With r2SCAN meta-GGA, we obtain for Na2TiSi4O11·2H2O in P21/c a zz component of the Na electric-field-gradient tensor in its principal axis system of 1.20 ×10²¹ V/m², a (Vxx − Vyy)/Vzz at the Na site of 0.48, a size of the Na NMR quadrupolar coupling CQ of 3.02 MHz, a highest ν_NQR(Na) of 1.57 MHz, a zz component of the Ti electric-field-gradient tensor in its principal axis system of 3.56 ×10²¹ V/m² and a (Vxx − Vyy)/Vzz at the Ti site of 0.99. Calculations on hexagonal RaMnH9 in P63/mmc, No. 194 with r2SCAN meta-GGA yield a zz component of the Ra electric-field-gradient tensor in its principal axis system of -7.12 ×10²¹ V/m², a (Vxx − Vyy)/Vzz at the Ra site of 0.00, a zz component of the Mn electric-field-gradient tensor in its principal axis system of 0.51 ×10²¹ V/m², a (Vxx − Vyy)/Vzz at the Mn site of 0.00, a size of the Mn NMR quadrupolar coupling CQ of 4.11 MHz and a highest ν_NQR(Mn) of 1.23 MHz. With r2SCAN meta-GGA, we obtain for orthorhombic V2RhIr5 in Amm2, No. 38 a zz component of the Rh electric-field-gradient tensor in its principal axis system of -2.98 ×10²¹ V/m² and a (Vxx − Vyy)/Vzz at the Rh site of 0.45. With r2SCAN meta-GGA, we obtain for monoclinic ErScO2Te in P21/m, No. 11 a zz component of the Sc electric-field-gradient tensor in its principal axis system of 3.80 ×10²¹ V/m², a (Vxx − Vyy)/Vzz at the Sc site of 0.76, a size of the Sc NMR quadrupolar coupling CQ of 20.2 MHz, a highest ν_NQR(Sc) of 4.07 MHz, a zz component of the Te electric-field-gradient tensor in its principal axis system of -4.79 ×10²¹ V/m² and a (Vxx − Vyy)/Vzz at the Te site of 0.47. Calculations on CaYCuAu in Amm2 with r2SCAN meta-GGA yield a zz component of the Ca electric-field-gradient tensor in its principal axis system of -0.91 ×10²¹ V/m², a (Vxx − Vyy)/Vzz at the Ca site of 0.48, a size of the Ca NMR quadrupolar coupling CQ of 0.899 MHz, a highest ν_NQR(Ca) of 0.188 MHz, a zz component of the Y electric-field-gradient tensor in its principal axis system of -1.57 ×10²¹ V/m² and a (Vxx − Vyy)/Vzz at the Y site of 0.51. With r2SCAN meta-GGA, we obtain for tetragonal Ti4Pd4Au in I4/mmm, No. 139 a zz component of the Ti electric-field-gradient tensor in its principal axis system of -0.71 ×10²¹ V/m², a (Vxx − Vyy)/Vzz at the Ti site of 0.35, a size of the Ti NMR quadrupolar coupling CQ of 4.22 MHz, a highest ν_NQR(Ti) of 0.892 MHz, a zz component of the Pd electric-field-gradient tensor in its principal axis system of -3.25 ×10²¹ V/m² and a (Vxx − Vyy)/Vzz at the Pd site of 0.37. With r2SCAN meta-GGA, we obtain for C14 Laves phase LuRu2 a zz component of the Lu electric-field-gradient tensor in its principal axis system of -0.38 ×10²¹ V/m², a (Vxx − Vyy)/Vzz at the Lu site of 0.00, a size of the Lu NMR quadrupolar coupling CQ of 32.5 MHz and a highest ν_NQR(Lu) of 6.96 MHz. With r2SCAN meta-GGA, we obtain for orthorhombic Ba3Pd3Zn2 in Cmcm, No. 63 a zz component of the Zn electric-field-gradient tensor in its principal axis system of 3.51 ×10²¹ V/m², a (Vxx − Vyy)/Vzz at the Zn site of 0.34, a size of the Zn NMR quadrupolar coupling CQ of 10.3 MHz and a highest ν_NQR(Zn) of 3.04 MHz. With r2SCAN meta-GGA, we obtain for tetragonal Cu2Au4Ga in I4/mmm, No. 139 a zz component of the Cu electric-field-gradient tensor in its principal axis system of -1.86 ×10²¹ V/m², a (Vxx − Vyy)/Vzz at the Cu site of 0.03, a size of the Cu NMR quadrupolar coupling CQ of 9.91 MHz, a highest ν_NQR(Cu) of 4.95 MHz, a zz component of the Ga electric-field-gradient tensor in its principal axis system of -1.38 ×10²¹ V/m² and a (Vxx − Vyy)/Vzz at the Ga site of 0.00. Calculations on monoclinic La4CoRh in C2/m, No. 12 with r2SCAN meta-GGA yield a zz component of the Rh electric-field-gradient tensor in its principal axis system of -4.38 ×10²¹ V/m². Calculations on monoclinic RuO4 in C2/c, No. 15 with r2SCAN+rVV10 yield a zz component of the Ru electric-field-gradient tensor in its principal axis system of -0.25 ×10²¹ V/m², a (Vxx − Vyy)/Vzz at the Ru site of 0.67, a size of the Ru NMR quadrupolar coupling CQ of 2.81 MHz and a highest ν_NQR(Ru) of 0.786 MHz. With r2SCAN meta-GGA, we obtain for MnFeOTe in P21/m a zz component of the O electric-field-gradient tensor in its principal axis system of -3.68 ×10²¹ V/m², a (Vxx − Vyy)/Vzz at the O site of 0.58, a size of the O NMR quadrupolar coupling CQ of 2.28 MHz, a highest ν_NQR(O) of 0.645 MHz, a zz component of the Te electric-field-gradient tensor in its principal axis system of -18.3 ×10²¹ V/m² and a (Vxx − Vyy)/Vzz at the Te site of 0.60.